C24H20BRb in I-42m, No. 121, hole-type charge carriers; r2SCAN+SOC (remark: The holes are so heavy that they may hop rather than move in bands, which the calculation assumes); absolute Seebeck coefficient S(T = 900 K) at doping level N = 1e+18 cm⁻³ 820 uV/K; absolute Seebeck coefficient S(T = 900 K) at doping level N = 1e+19 cm⁻³ 622 uV/K; absolute Seebeck coefficient S(T = 900 K) at doping level N = 1e+20 cm⁻³ 423 uV/K; absolute Seebeck coefficient S(T = 900 K) at doping level N = 1e+21 cm⁻³ 219 uV/K
HgGa4As4Se in R3m, holes; r2SCAN+SOC (remark: The undoped crystal's own electrons and holes change the coefficient by 10 μV/K or more up to 10¹⁸ per cm³ at 600 K and up to 10¹⁹ at 900 K, and the second set's often at heavier doping and lower temperature too. Those values, of which some even have their sign reversed, hang on the gap, and on giving electrons and holes the same relaxation time. r2SCAN usually makes a gap too narrow. HSE06 gives these bands a gap of 0.90 eV); absolute Seebeck coefficient S(T = 900 K) at doping level N = 1e+19 cm⁻³ 370 uV/K; absolute Seebeck coefficient S(T = 900 K) at doping level N = 1e+20 cm⁻³ 220 uV/K; absolute Seebeck coefficient S(T = 900 K) at doping level N = 1e+21 cm⁻³ 97 uV/K
Li6MoN4 in P42/nmc, electrons; r2SCAN+SOC; absolute Seebeck coefficient S(T = 900 K) at doping level N = 1e+18 cm⁻³ -776 uV/K; absolute Seebeck coefficient S(T = 900 K) at doping level N = 1e+19 cm⁻³ -578 uV/K; absolute Seebeck coefficient S(T = 900 K) at doping level N = 1e+20 cm⁻³ -380 uV/K; absolute Seebeck coefficient S(T = 900 K) at doping level N = 1e+21 cm⁻³ -188 uV/K
Cu2CrS4 (copper chromium sulfide) in I-42m, No. 121, electron transport; HSE06+SOC; absolute Seebeck coefficient S(T = 900 K) at doping level N = 1e+18 cm⁻³ -326 uV/K; absolute Seebeck coefficient S(T = 900 K) at doping level N = 1e+19 cm⁻³ -605 uV/K; absolute Seebeck coefficient S(T = 900 K) at doping level N = 1e+20 cm⁻³ -416 uV/K; absolute Seebeck coefficient S(T = 900 K) at doping level N = 1e+21 cm⁻³ -228 uV/K
2H-GaSb, hole-type charge carriers; HSE06+SOC; absolute Seebeck coefficient S(T = 900 K) at doping level N = 1e+18 cm⁻³ 33 uV/K; absolute Seebeck coefficient S(T = 900 K) at doping level N = 1e+19 cm⁻³ 307 uV/K; absolute Seebeck coefficient S(T = 900 K) at doping level N = 1e+20 cm⁻³ 161 uV/K
Bi4 S5 Se1 in C2/m, No. 12, hole-type charge carriers; r2SCAN+SOC (remark: The undoped crystal's own electrons and holes change the coefficient by 10 μV/K or more up to 10¹⁸ per cm³ at 300 K, up to 10²⁰ at 600 K and up to 10²⁰ at 900 K, and the second set's often at heavier doping and lower temperature too. Those values, of which some even have their sign reversed, hang on the gap, and on giving electrons and holes the same relaxation time. r2SCAN usually makes a gap too narrow. HSE06 gives these bands a gap of 0.44 eV); absolute Seebeck coefficient S(T = 900 K) at doping level N = 1e+18 cm⁻³ -162 uV/K; absolute Seebeck coefficient S(T = 900 K) at doping level N = 1e+19 cm⁻³ -152 uV/K; absolute Seebeck coefficient S(T = 900 K) at doping level N = 1e+21 cm⁻³ 188 uV/K
double perovskite NaLaMgWO6 in C2/m, No. 12, electron transport; HSE06+SOC; absolute Seebeck coefficient S(T = 900 K) at doping level N = 1e+18 cm⁻³ -719 uV/K; absolute Seebeck coefficient S(T = 900 K) at doping level N = 1e+19 cm⁻³ -521 uV/K; absolute Seebeck coefficient S(T = 900 K) at doping level N = 1e+20 cm⁻³ -324 uV/K; absolute Seebeck coefficient S(T = 900 K) at doping level N = 1e+21 cm⁻³ -142 uV/K
Mg4V2O9 (magnesium vanadium oxide) in P-3c1, No. 165, hole-type charge carriers; HSE06+SOC; absolute Seebeck coefficient S(T = 900 K) at doping level N = 1e+18 cm⁻³ 809 uV/K; absolute Seebeck coefficient S(T = 900 K) at doping level N = 1e+19 cm⁻³ 611 uV/K; absolute Seebeck coefficient S(T = 900 K) at doping level N = 1e+20 cm⁻³ 413 uV/K; absolute Seebeck coefficient S(T = 900 K) at doping level N = 1e+21 cm⁻³ 218 uV/K
TlAlO2 (thallium aluminum oxide) in Fd-3m, No. 227, electron transport; HSE06+SOC; absolute Seebeck coefficient S(T = 900 K) at doping level N = 1e+18 cm⁻³ -604 uV/K; absolute Seebeck coefficient S(T = 900 K) at doping level N = 1e+19 cm⁻³ -410 uV/K; absolute Seebeck coefficient S(T = 900 K) at doping level N = 1e+20 cm⁻³ -247 uV/K; absolute Seebeck coefficient S(T = 900 K) at doping level N = 1e+21 cm⁻³ -161 uV/K
NaSr3TaO6 in R-3c, electrons; HSE06+SOC; absolute Seebeck coefficient S(T = 900 K) at doping level N = 1e+18 cm⁻³ -747 uV/K; absolute Seebeck coefficient S(T = 900 K) at doping level N = 1e+19 cm⁻³ -549 uV/K; absolute Seebeck coefficient S(T = 900 K) at doping level N = 1e+20 cm⁻³ -350 uV/K; absolute Seebeck coefficient S(T = 900 K) at doping level N = 1e+21 cm⁻³ -154 uV/K
Y2ScIn3Te6 in C2/m, electrons; HSE06+SOC; absolute Seebeck coefficient S(T = 900 K) at doping level N = 1e+18 cm⁻³ 17 uV/K; absolute Seebeck coefficient S(T = 900 K) at doping level N = 1e+19 cm⁻³ 3 uV/K; absolute Seebeck coefficient S(T = 900 K) at doping level N = 1e+20 cm⁻³ -118 uV/K; absolute Seebeck coefficient S(T = 900 K) at doping level N = 1e+21 cm⁻³ -123 uV/K
Ca2PtSnO6 (calcium platinum tin oxide) in P21/c, No. 14, electron transport; HSE06+SOC; absolute Seebeck coefficient S(T = 900 K) at doping level N = 1e+18 cm⁻³ -735 uV/K; absolute Seebeck coefficient S(T = 900 K) at doping level N = 1e+19 cm⁻³ -537 uV/K; absolute Seebeck coefficient S(T = 900 K) at doping level N = 1e+20 cm⁻³ -340 uV/K; absolute Seebeck coefficient S(T = 900 K) at doping level N = 1e+21 cm⁻³ -154 uV/K
MgCdZn2S4 (magnesium cadmium zinc sulfide) in I-42m, No. 121, electron transport; HSE06+SOC; absolute Seebeck coefficient S(T = 900 K) at doping level N = 1e+18 cm⁻³ -443 uV/K; absolute Seebeck coefficient S(T = 900 K) at doping level N = 1e+19 cm⁻³ -250 uV/K; absolute Seebeck coefficient S(T = 900 K) at doping level N = 1e+20 cm⁻³ -94 uV/K
ZrSe2 (zirconium selenide) in R-3m, No. 166, hole-type charge carriers; HSE06+SOC; absolute Seebeck coefficient S(T = 900 K) at doping level N = 1e+18 cm⁻³ 150 uV/K; absolute Seebeck coefficient S(T = 900 K) at doping level N = 1e+19 cm⁻³ 394 uV/K; absolute Seebeck coefficient S(T = 900 K) at doping level N = 1e+20 cm⁻³ 231 uV/K; absolute Seebeck coefficient S(T = 900 K) at doping level N = 1e+21 cm⁻³ 89 uV/K
S1 Se1 Si1 in C2/m, No. 12, electron transport; r2SCAN+SOC; absolute Seebeck coefficient S(T = 900 K) at doping level N = 1e+18 cm⁻³ -666 uV/K; absolute Seebeck coefficient S(T = 900 K) at doping level N = 1e+19 cm⁻³ -468 uV/K; absolute Seebeck coefficient S(T = 900 K) at doping level N = 1e+20 cm⁻³ -273 uV/K; absolute Seebeck coefficient S(T = 900 K) at doping level N = 1e+21 cm⁻³ -111 uV/K
Ba3Sc2S6 (barium scandium sulfide) in I4/mmm, No. 139, electron transport; r2SCAN+SOC; absolute Seebeck coefficient S(T = 900 K) at doping level N = 1e+18 cm⁻³ -619 uV/K; absolute Seebeck coefficient S(T = 900 K) at doping level N = 1e+19 cm⁻³ -422 uV/K; absolute Seebeck coefficient S(T = 900 K) at doping level N = 1e+20 cm⁻³ -225 uV/K; absolute Seebeck coefficient S(T = 900 K) at doping level N = 1e+21 cm⁻³ -77 uV/K